DFT results

HSE06 with spin–orbit coupling run on CaSnSiO5 (C2/c), electrons finished: Seebeck coefficient at 300 K (doping 1e+18 per cm³) = -385 μV/K, Seebeck coefficient at 300 K (doping 1e+19 per cm³) = -196 μV/K, Seebeck coefficient at 300 K (doping 1e+20 per cm³) = -60 μV/K
r²SCAN with spin–orbit coupling run on Ba2SrCa3Te6 (C2/m), holes finished: Seebeck coefficient at 300 K (doping 1e+18 per cm³) = 443 μV/K, Seebeck coefficient at 300 K (doping 1e+19 per cm³) = 256 μV/K, Seebeck coefficient at 300 K (doping 1e+20 per cm³) = 104 μV/K, Seebeck coefficient at 300 K (doping 1e+21 per cm³) = 27 μV/K
r²SCAN with spin–orbit coupling run on orthorhombic K2PdP2 (Cmcm), electrons (remark: The undoped crystal's own electrons and holes change the coefficient by 10 μV/K or more up to 10¹⁹ per cm³ at 900 K, and the second set's often at heavier doping and lower temperature too. Those values hang on the gap, and on giving electrons and holes the same relaxation time. r2SCAN usually makes a gap too narrow. HSE06 gives these bands a gap of 1.77 eV) finished: Seebeck coefficient at 300 K (doping 1e+18 per cm³) = -690 μV/K, Seebeck coefficient at 300 K (doping 1e+19 per cm³) = -492 μV/K, Seebeck coefficient at 300 K (doping 1e+20 per cm³) = -296 μV/K, Seebeck coefficient at 300 K (doping 1e+21 per cm³) = -118 μV/K
r²SCAN with spin–orbit coupling run on α-SnWO4, holes (remark: The undoped crystal's own electrons and holes change the coefficient by 10 μV/K or more up to 10¹⁸ per cm³ at 900 K, and the second set's often at heavier doping and lower temperature too. Those values hang on the gap, and on giving electrons and holes the same relaxation time. r2SCAN usually makes a gap too narrow. HSE06 gives these bands a gap of 2.05 eV) finished: Seebeck coefficient at 300 K (doping 1e+18 per cm³) = 710 μV/K, Seebeck coefficient at 300 K (doping 1e+19 per cm³) = 512 μV/K, Seebeck coefficient at 300 K (doping 1e+20 per cm³) = 315 μV/K, Seebeck coefficient at 300 K (doping 1e+21 per cm³) = 129 μV/K
r²SCAN with spin–orbit coupling run on triclinic K4PdP2S8 (P-1), electrons finished: Seebeck coefficient at 300 K (doping 1e+18 per cm³) = -647 μV/K, Seebeck coefficient at 300 K (doping 1e+19 per cm³) = -449 μV/K, Seebeck coefficient at 300 K (doping 1e+20 per cm³) = -252 μV/K, Seebeck coefficient at 300 K (doping 1e+21 per cm³) = -63 μV/K
HSE06 with spin–orbit coupling run on rhombohedral Rb4CaBr6 (R-3c), holes (remark: The holes are so heavy that they may hop rather than move in bands, which the calculation assumes) finished: Seebeck coefficient at 300 K (doping 1e+18 per cm³) = 610 μV/K, Seebeck coefficient at 300 K (doping 1e+19 per cm³) = 413 μV/K, Seebeck coefficient at 300 K (doping 1e+20 per cm³) = 224 μV/K, Seebeck coefficient at 300 K (doping 1e+21 per cm³) = 77 μV/K
HSE06 with spin–orbit coupling run on HfGeO4 (I41/amd), holes finished: Seebeck coefficient at 300 K (doping 1e+18 per cm³) = 734 μV/K, Seebeck coefficient at 300 K (doping 1e+19 per cm³) = 536 μV/K, Seebeck coefficient at 300 K (doping 1e+20 per cm³) = 341 μV/K, Seebeck coefficient at 300 K (doping 1e+21 per cm³) = 160 μV/K
r²SCAN with spin–orbit coupling run on orthorhombic Ag2CdGeTe2Se2 (Fmm2), holes (remark: The undoped crystal's own electrons and holes change the coefficient by 10 μV/K or more up to 10¹⁹ per cm³ at 300 K, up to 10²⁰ at 600 K and up to 10²⁰ at 900 K, and the second set's often at heavier doping and lower temperature too. Those values, of which some even have their sign reversed, hang on the gap, and on giving electrons and holes the same relaxation time. r2SCAN usually makes a gap too narrow. HSE06 gives these bands a gap of 0.41 eV) finished: Seebeck coefficient at 300 K (doping 1e+18 per cm³) = 30 μV/K, Seebeck coefficient at 300 K (doping 1e+19 per cm³) = 218 μV/K, Seebeck coefficient at 300 K (doping 1e+20 per cm³) = 147 μV/K, Seebeck coefficient at 300 K (doping 1e+21 per cm³) = 53 μV/K
DFT-HSE06 run on tetragonal PrRhGe3 (I4mm), holes finished: Seebeck coefficient at 300 K (doping 1e+18 per cm³) = 0 μV/K, Seebeck coefficient at 300 K (doping 1e+19 per cm³) = 0 μV/K, Seebeck coefficient at 300 K (doping 1e+20 per cm³) = 0 μV/K, Seebeck coefficient at 300 K (doping 1e+21 per cm³) = 1 μV/K
r²SCAN with spin–orbit coupling run on triclinic ZnTaO3 (P-1), electrons finished: Seebeck coefficient at 300 K (doping 1e+18 per cm³) = -498 μV/K, Seebeck coefficient at 300 K (doping 1e+19 per cm³) = -301 μV/K, Seebeck coefficient at 300 K (doping 1e+20 per cm³) = -124 μV/K, Seebeck coefficient at 300 K (doping 1e+21 per cm³) = -45 μV/K
HSE06 with spin–orbit coupling run on hexagonal CaGaSn (P63/mmc), electrons finished: Seebeck coefficient at 300 K (doping 1e+18 per cm³) = -12 μV/K, Seebeck coefficient at 300 K (doping 1e+19 per cm³) = -13 μV/K, Seebeck coefficient at 300 K (doping 1e+20 per cm³) = -16 μV/K, Seebeck coefficient at 300 K (doping 1e+21 per cm³) = -18 μV/K
r²SCAN with spin–orbit coupling run on orthorhombic InAl2N3 (Cmc21), holes finished: Seebeck coefficient at 300 K (doping 1e+18 per cm³) = 621 μV/K, Seebeck coefficient at 300 K (doping 1e+19 per cm³) = 426 μV/K, Seebeck coefficient at 300 K (doping 1e+20 per cm³) = 258 μV/K, Seebeck coefficient at 300 K (doping 1e+21 per cm³) = 152 μV/K